Calculated properties

Q: What does r2SCAN+rVV10 give for K-terminated cubic perovskite-type KMgF₃(001) with a Mo(110) overlayer (remark: this method failed a lab check: a work of adhesion's change between two substrates)?
A: The W_sep is 0.30 J/m2, the work of adhesion (lesser of the work of separation and twice the metal surface energy) is 0.30 J/m2 and the wetting angle θ is 155 deg.

Q: What does r2SCAN+rVV10 give for P63/mmc C(0001) on Fm-3m RbH(100) (remark: this method failed a lab check: work of separation)?
A: The W_sep is 0.238 J/m2.

Q: What does r2SCAN+rVV10 give for P6₃/mmc Ti₃Al(0001) grown on P6₃22 BaAl₂O₄(0001) (remark: this method failed a lab check: work of separation)?
A: The W_sep is 2.20 J/m2.

Task: estimate the r2SCAN+rVV10 result for Fm3̄m Pt(110) grown on Pnma Ca₃SiO(100) (remark: this method failed a lab check: work of separation).
Answer: W_sep 3.86 J/m2

Task: estimate the r2SCAN+rVV10 result for P4/mmm NbIr(101) grown on Imm2 Cu₂SnTe₃(121).
Answer: W_sep 2.36 J/m2, minimum distance across the interface d_min 2.59 Å and ΔΦ (film relative to the substrate) -0.48 eV

Q: What does r2SCAN+rVV10 give for R3̄m Th₃N₄(0001) grown on P4₁2₁2 TeO₂(110)?
A: The W_sep is 1.31 J/m2, the minimum distance across the interface d_min is 1.95 Å and the interface dipole potential is 0.15 eV.

Q: What does r2SCAN+rVV10 give for Im3̄m Mo(111) grown on Pnma GeSe(100) (remark: this method failed a lab check: work of separation)?
A: The W_sep is 2.83 J/m2.

Q: What does r2SCAN+rVV10 give for F4̄3m BAs(110) grown on F4̄3m CdS(110)?
A: The W_sep is 0.850 J/m2, the minimum distance across the interface d_min is 1.92 Å and the interface dipole potential is 0.497 eV.

Task: estimate the r2SCAN+rVV10 result for HfO₂(100) (polar orthorhombic hafnia type) with an Ag(001) overlayer (remark: this method failed a lab check: a work of adhesion's change between two substrates).
Answer: W_sep 0.710 J/m2, work of adhesion (lesser of the work of separation and twice the metal surface energy) 0.713 J/m2 and wetting angle θ 117 deg

Task: estimate the r2SCAN+rVV10 result for P6₃/mmc Zr₃Al₃C₅(0001) grown on Amm2 KNbO₃(100) (remark: this method failed a lab check: work of separation).
Answer: W_sep 0.93 J/m2

Task: estimate the r2SCAN+rVV10 result for F4̄3m AlSb(110) grown on F4̄3m ScPdSb(110), coincidence cell 2.
Answer: W_sep 1.44 J/m2, minimum distance across the interface d_min 2.45 Å and interface dipole potential 0.287 eV

Q: What does r2SCAN+rVV10 give for F4̄3m AlP(110) grown on Fm3̄m BaO(100), coincidence cell 2?
A: The W_sep is 0.853 J/m2, the minimum distance across the interface d_min is 1.75 Å and the interface dipole potential is 2.68 eV.

Task: estimate the r2SCAN+rVV10 result for Pm3̄m LaZn(100) grown on P6̄m2 WC(101̄1).
Answer: W_sep 3.28 J/m2, minimum distance across the interface d_min 2.69 Å and ΔΦ (film relative to the substrate) -1.22 eV

Task: estimate the r2SCAN+rVV10 result for Pm3̄n Nb₃Te(100) grown on Pnma YScO₃(100) (remark: this method failed a lab check: work of separation).
Answer: W_sep 1.70 J/m2

Q: What does r2SCAN+rVV10 give for P2₁3 PtAl(110) grown on Pnma SrZrO₃(001) (remark: this method failed a lab check: work of separation)?
A: The W_sep is 1.97 J/m2.

Q: What does r2SCAN+rVV10 give for F4̄3m CdS(110) grown on I4₁/amd ThCl₄(101)?
A: The W_sep is 0.38 J/m2, the minimum distance across the interface d_min is 2.70 Å and the interface dipole potential is -0.46 eV.

Q: What does r2SCAN+rVV10 give for Pnma BaCO3(001) on Pmc21 AlGaN2(010) [wurtzite (10-10)]?
A: The W_sep is 0.918 J/m2, the minimum distance across the interface d_min is 2.09 Å and the interface dipole potential is -2.54 eV.

Q: What does r2SCAN+rVV10 give for Fm-3m HoS(100) on P42/mmc PtS(101) (remark: this method failed a lab check: work of separation)?
A: The W_sep is 2.17 J/m2.

Task: estimate the r2SCAN+rVV10 result for Fd-3m MgAl2O4(111) on Cmc21 Ca3Ti2O7(110).
Answer: W_sep 2.57 J/m2, minimum distance across the interface d_min 1.89 Å and interface dipole potential 0.0855 eV

Q: What does r2SCAN+rVV10 give for Pm-3m Ca3SnO(110) on R-3c AlF3(10-14)?
A: The W_sep is 1.01 J/m2, the minimum distance across the interface d_min is 2.29 Å and the interface dipole potential is -3.01 eV.

Task: estimate the r2SCAN+rVV10 result for Fm3̄m Au(111) grown on Fd3̄m C(111) (remark: this method failed a lab check: work of separation).
Answer: W_sep 0.829 J/m2

Q: What does r2SCAN+rVV10 give for P-3m1 SrMg2Bi2(10-11) on P63/mmc BN(0001)?
A: The W_sep is 0.28 J/m2, the minimum distance across the interface d_min is 3.37 Å and the interface dipole potential is 0.39 eV.

Q: What does r2SCAN+rVV10 give for P6₃/mmc Cd(0001) grown on P6₃mc CdSe(0001)A (remark: this method failed a lab check: work of separation)?
A: The W_sep is 0.53 J/m2.

Q: What does r2SCAN+rVV10 give for Si₃N₄(101̄0) (β-silicon nitride type) with a Tl(0001) overlayer (remark: this method failed its lab check)?
A: The W_sep is 1.26 J/m2, the work of adhesion (lesser of the work of separation and twice the metal surface energy) is 0.94 J/m2 and the wetting angle θ is 0 deg.

Task: estimate the r2SCAN+rVV10 result for P6₃/mmc Mg(0001) grown on P6₃/mmc Ru(0001).
Answer: W_sep 3.04 J/m2, minimum distance across the interface d_min 2.59 Å and ΔΦ (film relative to the substrate) -1.28 eV

Task: estimate the r2SCAN+rVV10 result for P4₂/mnm IrO₂(100) grown on Pnma Pt₂Ge₃(100).
Answer: W_sep 2.60 J/m2, minimum distance across the interface d_min 1.81 Å and ΔΦ (film relative to the substrate) 1.26 eV

Task: estimate the r2SCAN+rVV10 result for P63mc AlN(10-10) on I41/a BaAu2O4(100).
Answer: W_sep 2.54 J/m2, minimum distance across the interface d_min 1.72 Å and interface dipole potential -0.632 eV

Task: estimate the r2SCAN+rVV10 result for I4/mcm Mo₅Si₃(100) grown on Ia3̄ Sc₂O₃(100) (remark: this method failed a lab check: work of separation).
Answer: W_sep 1.97 J/m2

Q: What does r2SCAN+rVV10 give for Ibam Ba₂ZnAs₂(010) grown on Fm3̄m PbS(100)?
A: The W_sep is 0.66 J/m2, the minimum distance across the interface d_min is 2.99 Å and the interface dipole potential is -1.21 eV.

Task: estimate the r2SCAN+rVV10 result for Fm3̄m Ag(110) grown on P6₃/mmc MnBi(101̄0).
Answer: W_sep 1.48 J/m2, minimum distance across the interface d_min 2.81 Å and ΔΦ (film relative to the substrate) -0.309 eV

Q: What does r2SCAN+rVV10 give for Fm3̄m ThSe(100) grown on Cmcm FeAl₆(100)?
A: The W_sep is 1.52 J/m2, the minimum distance across the interface d_min is 2.63 Å and the ΔΦ (film relative to the substrate) is -1.36 eV.

Task: estimate the r2SCAN+rVV10 result for Pnma Ni3B(011) on C2/c Y2MoO6(010) (remark: this method failed a lab check: work of separation).
Answer: W_sep 1.74 J/m2